{"compound": "GaF3", "space_group": "Pm-3m", "method": "DFT (LDA)", "unit-cell volume [Å³]": 52.58, "number of atoms in the cell": 4, "volume per atom [Å³]": 13.14}
{"compound": "SnGe3", "space_group": "R-3m", "method": "r2SCAN+rVV10", "volume of the conventional unit cell (hexagonal axes, 24 atoms) [Å³]": 612.5}
{"compound": "CsCu3TiSe4", "space_group": "P2", "method": "DFT-r2SCAN", "unit cell volume (Z = 1) [Å³]": 247.6}
{"compound": "SrZnSb", "space_group": "C2/m", "method": "DFT-HSE06", "unit-cell volume (12 atoms) [Å³]": 358.5}
{"compound": "FeV2O4", "space_group": "Fd-3m", "method": "vdW-DF3-opt2", "volume of the conventional unit cell [Å³]": 581.3, "number of formula units Z": 8}
{"compound": "PdTa2S6", "space_group": "C2/m", "method": "r2SCAN+rVV10", "conventional cell volume [Å³]": 363.4, "number of formula units Z": 2}
{"compound": "SrMgAgSi2", "space_group": "I-4m2", "method": "DFT (LDA)", "conventional cell volume [Å³]": 198.5, "number of formula units Z": 2}
{"compound": "ScZr2Cu", "space_group": "I4/mmm", "method": "DFT-r2SCAN", "unit cell volume [Å³]": 323.0, "number of atoms in the cell": 16}
{"compound": "HgZn3S4", "space_group": "P3m1", "method": "Stillinger-Weber (force field)", "conventional cell volume (8 atoms) [Å³]": 168.5}
{"compound": "SiO2", "space_group": "I41/amd", "method": "non-SCC DFTB (tight binding)", "conventional cell volume (Z = 4) [Å³]": 98.16}
{"compound": "Ba2SrMg2As4", "space_group": "C2/m", "method": "DFT-PBEsol", "cell volume V (Z = 2) [Å³]": 498.3}
{"compound": "Zr2TiPtS8", "space_group": "P2/m", "method": "rev-vdW-DF2", "cell volume V [Å³]": 247.4, "number of atoms in the cell": 12}
{"compound": "HfZr2CN2", "space_group": "P3m1", "method": "DFT-r2SCAN", "volume of the conventional unit cell [Å³]": 73.30, "number of formula units Z": 1}
{"compound": "Li", "space_group": "Fm-3m", "method": "PW91", "unit cell volume (4 atoms) [Å³]": 81.33}
{"compound": "TlMgBrCl2", "space_group": "P4/mbm", "method": "r2SCAN+rVV10", "conventional cell volume [Å³]": 253.5, "number of formula units Z": 2, "volume per atom [Å³]": 25.35}
{"compound": "SnO2", "space_group": "Pbcn", "method": "DFT-r2SCAN", "unit-cell volume [Å³]": 432.4, "number of formula units Z": 12}